Computed values

Fr₃NiO₂(O₂)₂ (P1̄) by r²SCAN+U => density 5.53 g/cm³, energy above competing phases 15 meV/atom
hcp hafnium (P6₃/mmc) by PET-OMAD-S (machine-learned potential) (remark: without LO-TO splitting) => top optical phonon 115 cm-1